At the DFT-r2SCAN level, the (100) surface of Mg6Rh5Au in Cmmm shows an electron work function of 4.2 eV. According to OFR2, the (10-10) facet of Mn5Rh in P-62m, no. 189 (11.3 Å film) has an electron work function of 4.3 eV. According to DFT-r2SCAN, the (001) surface of PrIr2Si2 in Pnma has an electron work function of 3.7 eV. According to optB88-vdW, the (010) facet of CaYPt2 in Amm2, no. 38 (9.6 Å film) has an electron work function of 3.0 eV.